Simulation summary

At the vdW-DF3-opt1 level, MoNi3 in P63/mmc shows a volume of the conventional unit cell (8 atoms) of 91.52 Å³ and a volume per atom of 11.44 Å³. At the PET-OMAD-S (machine-learned potential) level, CaZn2Ga in R-3m shows a unit-cell volume (hexagonal axes) of 239.7 Å³ and a number of atoms in the cell of 12. At the r²SCAN level, FeIn in Pm-3m shows a cell volume V of 32.50 Å³, a number of atoms in the cell of 2 and a volume per atom of 16.25 Å³. At the PET-OMat-S (machine-learned potential) level, HfSc5Ru4Ga2 in I4/mmm shows a volume of the conventional unit cell of 418.8 Å³ and a number of formula units Z of 2. According to GGA-PBEsol, TiSO in Cmmm has a unit cell volume of 167.6 Å³ and a number of formula units Z of 4. According to PET-OMat-S (machine-learned potential), MgSb2 in Pna2_1 has a unit cell volume of 441.8 Å³ and a number of formula units Z of 4. According to r2SCAN+U, BaCaCo2F8 in P-1 has a unit cell volume of 176.8 Å³ and a number of formula units Z of 1. According to GGA-PBE, cubic aluminum monophosphide has a unit cell volume (Z = 4) of 169.1 Å³.